{"formula": "Tl5PaS6", "sg": "C2/m", "xc": "r2SCAN+rVV10", "resistivity × MFP, worst axis [×10⁻¹⁶ Ω m²]": 59.0}
{"formula": "Cs2RbCu2F7", "sg": "I4/mmm", "xc": "hybrid DFT (HSE06)", "calculated E_g^dir [eV]": 3.83}
{"formula": "(110)-oriented Sr3Ta2O8 surface", "sg": "C2/c, monoclinic", "case": "outermost layer SrO2, subsurface O", "xc": "DFT (r2SCAN)", "surface energy γ [J/m2]": 0.61}
{"formula": "Y2Co3", "sg": "Immm, orthorhombic", "xc": "DFT (r2SCAN)", "bulk modulus B_0 [GPa]": 94}
{"formula": "MgNi3C", "sg": "Pm-3m, cubic", "xc": "DFT (r2SCAN)", "reflection dip wavelength λ_dip [nm]": 440, "reflectivity at the bottom of the spectral dip [%]": 35}
{"formula": "AuPb", "sg": "P63/mmc, hexagonal", "xc": "hybrid DFT (HSE06)", "formation energy [eV/atom]": -0.08}
{"formula": "CsNbMoTe4", "sg": "Pbcm, orthorhombic", "case": "temperature: 600, bands: hse06, carriers: holes, doping: 19", "xc": "r2SCAN's bands fitted to HSE06's (with spin-orbit coupling)", "HSE06 band gap of the underlying bands, including spin–orbit coupling [eV]": 1.08}
{"formula": "monoclinic zirconia", "case": "antimony substitutional on zirconium (SbZr)", "xc": "r2SCAN with HSE06 band edges", "zero-phonon line energy E_ZPL for capture of a hole by the defect with charge -1 [eV]": 2.92, "Franck-Condon shift d_FC for capture of a hole by a center of charge -1 [eV]": 0.94, "⟨ħω⟩ (h⁺ capture, initial q = -1) [meV]": 64, "lower bound on the Huang–Rhys factor S for hole capture in charge state -1": 14.6, "ΔE_b (classical, nonradiative hole capture, q = -1) [eV]": 1.05, "PL band maximum ħω_max for radiative capture of a VBM hole in charge state -1 [eV]": 1.98}
{"formula": "amorphous Si41Na32Al27 oxide", "xc": "r2SCAN+rVV10", "remark": "a learned potential made the glass", "vibrational specific heat (harmonic, T = 500 K) [J/(g K)]": 1.02, "vibrational specific heat (harmonic, T = 600 K) [J/(g K)]": 1.07}
{"formula": "dittmarite-type KNiPO4·H2O", "xc": "r2SCAN+U", "electron effective mass for density of states calculations [mₑ]": 23, "N_C (300 K) [cm^-3]": 2.7e+21, "E(next same-spin CB) − E(lowest CB) [eV]": 0.00, "hole effective mass m_p* [mₑ]": 17, "valence-band density-of-states effective mass [mₑ]": 15, "effective density of states in the valence band at 300 K [cm^-3]": 1.4e+21}
{"formula": "Cs2NbNiS4", "sg": "Fddd, orthorhombic", "xc": "hybrid DFT (HSE06)", "calculated E_gap [eV]": 2.56}
{"formula": "TbEr3Br6", "sg": "P2/m", "xc": "r2SCAN+rVV10", "bulk modulus B_0 [GPa]": 28}
{"formula": "In2Ga2STe3", "sg": "P3m1, trigonal", "xc": "r2SCAN+D3(BJ)", "lowest zone-center optical phonon frequency (negative if imaginary) [cm-1]": 17.04}
{"formula": "Co2CrS4", "sg": "Imma, orthorhombic", "xc": "r2SCAN and HSE06", "ω_LO,max [cm-1]": 405}
{"formula": "SrLaIn6", "sg": "P4/mmm", "xc": "DFT (r2SCAN)", "number of 5d electrons per lanthanum atom in filled states": 2.5, "La 5d-band center vs. E_F (occupied states) [eV]": -2.11, "number of 4f electrons per lanthanum atom in filled states": 0.1, "La 4f-band center vs. E_F (occupied states) [eV]": -1.19, "number of 5s electrons per indium atom in filled states": 1.3, "In 5s-band center vs. E_F (occupied states) [eV]": -5.04}
{"formula": "CsLiGeF6", "sg": "P312, trigonal", "xc": "DFT (PBEsol)", "G_VRH [GPa]": 12.00, "Hill Young's modulus E_H [GPa]": 31.27, "elastic stiffness constant C11 [GPa]": 42.99, "elastic stiffness constant C12 [GPa]": 18.06, "elastic stiffness constant C13 [GPa]": 16.53}
{"formula": "Ca2Pd6As3", "sg": "P-62m", "case": "(10-10) surface, 18.9 Å film", "xc": "DFT (r2SCAN)", "surface energy γ [J/m2]": 0.91}
{"formula": "La6BiP2Se3", "sg": "C2/m", "xc": "r2SCAN+rVV10", "CIELAB lightness L*": 58, "redness (a*)": -5, "b* value": -3, "C*": 6}
{"formula": "TiCuGaAl", "sg": "Pmmm", "case": "on the lattice of HfCuGaAl", "xc": "DFT (PBEsol)", "lowest zone-center optical phonon frequency (negative if imaginary) [cm-1]": 105.8, "λ": 0.235, "mean free path of electrons at 300 K [nm]": 9.453}
{"formula": "antimony telluride", "sg": "Fdd2, orthorhombic", "xc": "DFT (LDA)", "remark": "doubtful: the gap is so narrow that the bands may be inverted", "conduction-band effective mass [mₑ]": 0.15}
{"formula": "yttrium borate", "sg": "P-1, triclinic", "xc": "DFT (r2SCAN)", "electron m* at 21° relative to [011] [mₑ]": 2.2, "electron m* at 8° relative to [11−1] [mₑ]": 3.0, "electron m* at 6° relative to [101] [mₑ]": 4.7}
{"formula": "In2Ti2O7", "sg": "C2/m", "case": "F on O's site, site 2c at 0 0 0.5", "xc": "r2SCAN with HSE06 band edges", "remark": "further charges may be stable", "number of unpaired spins in charge state +1": 0.00, "number of unpaired spins in charge state 0": 1}
{"formula": "Li2Si", "sg": "R-3m, rhombohedral", "xc": "DFT (r2SCAN)", "imaginary part of the dielectric constant due to interband transitions at 3 eV": 6.2, "imaginary part of the dielectric constant due to interband transitions at 5 eV": 9.9}
{"formula": "C16H4F10N4", "sg": "P-1", "case": "at 2 GPa", "xc": "mBEEF", "calculated E_gap [eV]": 2.30}